DFT results

- Ba₄SSe₃ (No. 123): hybrid DFT (HSE06) calculated direct band gap 2.865 eV
- bismuthinite (Bi₂S₃) (No. 62), -0.75% biaxial strain in the (100) plane: sX-LDA calculated direct band gap 1.681 eV; vs lab value: Bi2S3 (Pnma): smallest direct gap = 1.7 eV (electrodeposited film)